With DFT (PBEsol), we obtain for Al3In4PAs6 [#160] a cell volume V (hexagonal axes) of 1066 Å³ and a number of formula units Z of 3.
Calculations on MgSc2In [Fm-3m] with DFT (r2SCAN) yield a unit cell volume of 357.3 Å³ and a number of atoms in the cell of 16.